Computed values

hybrid DFT (HSE06) predicts that Co on the Si site in a-Si₃₃.₃₃O₆₆.₆₇ (mean over sites) (remark: this method missed its lab check; a learned potential made the glass; HSE06 spreads holes too much in silica) has a vertical charge transition level above the VBM, charge -1 to -2 of 6.85 eV, a vertical trap depth below the conduction band edge for q = -1 → -2 of 0.64 eV, a vertical charge transition level above the VBM, charge -2 to -1 of 4.47 eV and a vertical trap depth below the conduction band edge for q = -2 → -1 of 3.02 eV.
hybrid DFT (HSE06) predicts that Cu on the Zr site in a-Zr₃₃.₃₃O₆₆.₆₇ (mean over sites) (remark: this method missed its lab check; a learned potential made the glass) has a vertical charge transition level above the VBM, charge 0 to -1 of 2.72 eV, a vertical trap depth below the conduction band edge for q = 0 → -1 of 2.48 eV, a vertical charge transition level above the VBM, charge -1 to -2 of 2.70 eV, a vertical trap depth below the conduction band edge for q = -1 → -2 of 2.51 eV, a vertical charge transition level above the VBM, charge -2 to -1 of 0.37 eV and a vertical trap depth below the conduction band edge for q = -2 → -1 of 4.84 eV.
hybrid DFT (HSE06) predicts that C on the O site in a-In₄₀O₆₀ (mean over sites) (remark: this method missed its lab check; a learned potential made the glass; only 3 of 6 sites gave a value) has a vertical charge transition level above the VBM, charge 0 to +1 of 1.33 eV, a vertical trap depth below the conduction band edge for q = 0 → +1 of 0.74 eV, a vertical charge transition level above the VBM, charge -1 to 0 of 1.15 eV and a vertical trap depth below the conduction band edge for q = -1 → 0 of 0.99 eV.
hybrid DFT (HSE06) gives Fe on Ta's site in amorphous Ta2O5 (mean over sites) (remark: this method missed its lab check; a learned potential made the glass; only 3 of 6 sites gave a value) a vertical charge transition level above the VBM, charge -1 to 0 of 0.34 eV and a vertical trap depth below the conduction band edge for q = -1 → 0 of 4.59 eV.
hybrid DFT (HSE06) gives interstitial Pt in amorphous HfO2 (mean over sites) (remark: this method missed its lab check; a learned potential made the glass) a vertical charge transition level above the VBM, charge +4 to +3 of 3.06 eV, a vertical trap depth below the conduction band edge for q = +4 → +3 of 2.56 eV, a vertical charge transition level above the VBM, charge +3 to +2 of 2.68 eV, a vertical trap depth below the conduction band edge for q = +3 → +2 of 2.94 eV, a vertical charge transition level above the VBM, charge +2 to +1 of 4.77 eV and a vertical trap depth below the conduction band edge for q = +2 → +1 of 0.85 eV.
hybrid DFT (HSE06) predicts that the C interstitial in a-Y₄₀O₆₀ (mean over sites) (remark: this method missed its lab check; a learned potential made the glass; only 1 of 5 sites gave a value) has a vertical charge transition level above the VBM, charge +4 to +3 of 4.48 eV and a vertical trap depth below the conduction band edge for q = +4 → +3 of 0.62 eV.
hybrid DFT (HSE06) gives interstitial Au in amorphous La2O3 (mean over sites) (remark: this method missed its lab check; a learned potential made the glass; only 2 of 4 sites gave a value) a vertical charge transition level above the VBM, charge +1 to +2 of -0.04 eV and a vertical trap depth below the conduction band edge for q = +1 → +2 of 4.86 eV.
hybrid DFT (HSE06) predicts that Cu on the Mg site in a-Ca₁₀Mg₁₀Si₂₀O₆₀ (mean over sites) (remark: this method missed its lab check; a learned potential made the glass; HSE06 spreads holes too much in silica) has a vertical charge transition level above the VBM, charge +1 to 0 of 1.45 eV, a vertical trap depth below the conduction band edge for q = +1 → 0 of 4.25 eV, a vertical charge transition level above the VBM, charge 0 to -1 of 4.73 eV, a vertical trap depth below the conduction band edge for q = 0 → -1 of 1.00 eV, a vertical charge transition level above the VBM, charge -1 to 0 of 1.45 eV and a vertical trap depth below the conduction band edge for q = -1 → 0 of 4.28 eV.
hybrid DFT (HSE06) gives Ni on Si's site in amorphous Si4O5N2 (mean over sites) (remark: this method missed its lab check in oxides; a learned potential made the glass; HSE06 spreads holes too much in silica; only 1 of 6 sites gave a value) a vertical charge transition level above the VBM, charge -1 to 0 of 0.62 eV and a vertical trap depth below the conduction band edge for q = -1 → 0 of 4.71 eV.